- Ga1 Mn3 (Pm-3m): r²SCAN, by a search for non-collinear orders M<sub>tot</sub> (noncollinear) 5.22 μB per formula unit
- Fe12 O20 Th1 (F23): r²SCAN, by a search for non-collinear orders M<sub>tot</sub> (noncollinear) 0.00 μB per formula unit